Calculated properties

compound & space group & method & result \\
\hline
C14H20MnN2O10 & P-1 & r2SCAN+D3(BJ) & modulus of rigidity (Hill average) 8.64 GPa; isotropic Young's modulus in the Voigt–Reuss–Hill (VRH) scheme 22.63 GPa; largest on-site spin moment 4.426 μ_B; VRH Poisson's ratio 0.310 \\
TaAg$_{3}$Se$_{4}$ & P$\bar{4}$3m & PET-MAD-S 1.6+D3(BJ) (machine-learned potential) & modulus of rigidity (Hill average) 9.09 GPa; isotropic Young's modulus in the Voigt–Reuss–Hill (VRH) scheme 23.90 GPa; elastic tensor component C$_{11}$ 46.53 GPa; elastic tensor component C$_{12}$ 8.98 GPa; elastic tensor component C$_{44}$ 5.33 GPa; VRH Poisson's ratio 0.315 \\